DFT results

double perovskite NbDySr2O6, interstitial hydrogen by hybrid DFT (HSE06) (remark: 4f levels left out) => E(-1/+1) - E_VBM 4.21 eV, E_CBM - E(-1/+1) 0.66 eV